When Sr2Ga3Al4Sn (space group P-4m2) is calculated with DFT-r2SCAN, the Bader partial charge averaged over Sr sites is 1.37 e, the Bader partial charge averaged over Ga sites is -1.57 e, the Bader partial charge averaged over Al sites is 0.84 e and the Bader partial charge averaged over Sn sites is -1.40 e.
We ran DFT-r2SCAN on SrNiZrS3 (space group Cmcm) and found that its Bader partial charge averaged over Sr sites is 1.52 e, its Bader partial charge averaged over Ni sites is 0.23 e, its Bader partial charge averaged over Zr sites is 2.05 e and its Bader partial charge averaged over S sites is -1.26 e.
We ran r2SCAN+rVV10 on KSnAsTe3 (space group P21/m) and found that its Bader partial charge averaged over K sites is 0.80 e, its Bader partial charge averaged over Sn sites is 0.46 e, its Bader partial charge averaged over As sites is 0.30 e and its Bader partial charge averaged over Te sites is -0.52 e.
When Sr2CuAu4Zn3 (space group P-4m2) is calculated with DFT-r2SCAN, the Bader partial charge averaged over Sr sites is 1.46 e, the Bader partial charge averaged over Cu sites is 0.01 e, the Bader partial charge averaged over Au sites is -0.96 e and the Bader partial charge averaged over Zn sites is 0.30 e.
When La21Mn8Sn7C12 (space group Fm-3m) is calculated with DFT-r2SCAN, the Bader partial charge averaged over La sites is 1.43 e, the Bader partial charge averaged over Mn sites is 0.49 e, the Bader partial charge averaged over Sn sites is -2.00 e and the Bader partial charge averaged over C sites is -1.66 e.
We ran DFT-r2SCAN on CaNiAl6 (space group P4/mmm) and found that its Bader partial charge averaged over Ca sites is 1.34 e.
We ran DFT-r2SCAN on Zr4PdPt (space group Cmmm) and found that its Bader partial charge averaged over Pd sites is -1.42 e and its Bader partial charge averaged over Pt sites is -1.97 e.
When CrMnPtZn (space group F-43m) is calculated with DFT-r2SCAN, the Bader partial charge averaged over Cr sites is 0.68 e, the Bader partial charge averaged over Mn sites is 0.62 e, the Bader partial charge averaged over Pt sites is -1.50 e and the Bader partial charge averaged over Zn sites is 0.20 e.
We ran DFT-r2SCAN on Ta6FeRu5 (space group Immm) and found that its Bader partial charge averaged over Ta sites is 1.12 e, its Bader partial charge averaged over Fe sites is -0.55 e and its Bader partial charge averaged over Ru sites is -1.23 e.
When Y3RuCu2 (space group P4/mmm) is calculated with DFT-r2SCAN, the Bader partial charge averaged over Y sites is 1.51 e, the Bader partial charge averaged over Ru sites is -1.80 e and the Bader partial charge averaged over Cu sites is -1.37 e.
When Sr5AuIn4 (space group P4/mmm) is calculated with DFT-r2SCAN, the Bader partial charge averaged over Sr sites is 1.29 e, the Bader partial charge averaged over Au sites is -1.47 e and the Bader partial charge averaged over In sites is -1.25 e.
We ran DFT-r2SCAN on Hf2ZnIn (space group P4/mmm) and found that its Bader partial charge averaged over Hf sites is 0.89 e, its Bader partial charge averaged over Zn sites is -1.01 e and its Bader partial charge averaged over In sites is -0.78 e.
We ran r2SCAN+U on Sr2FeNbO6 (strontium iron niobate) (space group P21/c) and found that its Bader partial charge averaged over Sr sites is 1.63 e, its Bader partial charge averaged over Fe sites is 1.95 e, its Bader partial charge averaged over Nb sites is 2.83 e and its Bader partial charge averaged over O sites is -1.34 e.
When Sr3Ca2Mg (space group Cmmm) is calculated with DFT-r2SCAN, the Bader partial charge averaged over Sr sites is 0.97 e, the Bader partial charge averaged over Ca sites is -0.47 e and the Bader partial charge averaged over Mg sites is -1.99 e.
We ran DFT-r2SCAN on Pd2GaAs (space group P21/c) and found that its Bader partial charge averaged over Pd sites is -0.31 e, its Bader partial charge averaged over Ga sites is 0.59 e and its Bader partial charge averaged over As sites is 0.02 e.
We ran DFT-r2SCAN on Ti5Rh4In (space group P4/mmm) and found that its Bader partial charge averaged over Ti sites is 1.33 e, its Bader partial charge averaged over Rh sites is -1.45 e and its Bader partial charge averaged over In sites is -0.83 e.